| Crystal | Space group | Case | Method | E<sub>form</sub> [eV atom⁻¹] | lab value |
|---|---|---|---|---|---|
| Sn<sub>0.619</sub>Ge<sub>0.381</sub>O<sub>2</sub> | P4<sub>2</sub>/mnm, #136 | randomly mixed alloy | DFT-r2SCAN | -1.81 | - |
| Ti<sub>6</sub>C<sub>5</sub>Se | C2/m, #12 | - | DFT-r2SCAN | -0.95 | - |
| C<sub>18</sub>H<sub>16</sub>BNO<sub>4</sub> | Cc, #9 | - | r2SCAN+rVV10 | -0.28 | - |
| Ti<sub>2</sub>CuGa | P4/mmm, #123 | - | DFT-r2SCAN | -0.34 | - |
| Rb<sub>3</sub>MoF<sub>6</sub> | P2<sub>1</sub>/c, #14 | - | r2SCAN+U | -2.98 | - |
| Rb5KH6 | C2/m | - | r2SCAN+rVV10 | -0.28 | - |
| SrGdBi | I4/mmm, #139 | - | DFT-PBEsol | -0.77 | - |
| TaPd<sub>2</sub>Pt<sub>4</sub> | C2/m, #12 | - | DFT-r2SCAN | -0.43 | - |
| CaLa2O4 | Fd-3m | - | DFT-PBEsol | -3.19 | - |
| YSc2O4 | Pm | - | DFT-r2SCAN | -3.62 | - |
| chalcopyrite ZnSiP2 | I-42d | - | DFT-r2SCAN | -0.40 | formation enthalpy -123.9 kJ/mol |
| Na<sub>2</sub>AgYBr<sub>6</sub> | R3, #146 | - | r2SCAN+rVV10 | -1.64 | - |
| AgVAsO6 | C2/c | - | DFT-r2SCAN | -1.45 | - |
| TiTaN3 | Pnma | - | DFT-HSE06 | -1.15 | - |
| CaCu5-type GdFe5 | P6/mmm | - | DFT-r2SCAN | 0.00 | - |
| BaAu2SnTe4 | P-421c | - | DFT-r2SCAN | -0.63 | - |
| Sr<sub>2</sub>Mg<sub>2</sub>Ag | C2/c, #15 | - | DFT-r2SCAN | -0.12 | - |
| Hf<sub>0.5</sub>Ta<sub>0.5</sub>C | Fm-3m, #225 | randomly mixed alloy | DFT-r2SCAN | -0.92 | - |
| Co<sub>2</sub>SnO<sub>5</sub> | P2<sub>1</sub>/c, #14 | spin-restricted | r2SCAN+U+rVV10 | -1.43 | - |
| MgZrPdHg | F-43m, #216 | - | MS-B86bl | -0.54 | - |
| Mg<sub>2</sub>RhAl<sub>6</sub> | P-3m1, #164 | - | DFT-r2SCAN | -0.24 | - |
| Ga<sub>2</sub>ZrI<sub>4</sub>Br<sub>2</sub> | C2/m, #12 | - | r2SCAN+rVV10 | -0.82 | - |
| NaYBr<sub>4</sub> | P2/m, #10 | - | r2SCAN+rVV10 | -2.00 | - |
| SrCa<sub>3</sub>Rh | Pm, #6 | - | DFT-r2SCAN | -0.20 | - |